PBEsol run on ordered MgSn0.5Si0.5O3 (R3) finished: relative permittivity ε_r (electronic contribution, averaged over directions) = 3.581, average linear CTE at 300 K = 7.402 ppm/K, Grüneisen parameter at 300 K = 1.251, C_p at 300 K = 88.55 J/(mol K), entropy at 298.15 K = 69.55 J/(mol K), orientationally averaged refractive index in the long-wavelength limit = 1.892
PBEsol run on YGaSi2O7 (C2) finished: relative permittivity ε_r (electronic contribution, averaged over directions) = 3.432, average linear CTE at 300 K = 3.774 ppm/K, Grüneisen parameter at 300 K = 0.658, C_p at 300 K = 187.4 J/(mol K), entropy at 298.15 K = 177.6 J/(mol K), orientationally averaged refractive index in the long-wavelength limit = 1.853
PBEsol run on ordered In0.5Ga0.5VO4 (C2/m) finished: relative permittivity ε_r (electronic contribution, averaged over directions) = 4.297, average linear CTE at 300 K = 5.562 ppm/K, Grüneisen parameter at 300 K = 0.589, C_p at 300 K = 110.34 J/(mol K), entropy at 298.15 K = 110.70 J/(mol K), orientationally averaged refractive index in the long-wavelength limit = 2.073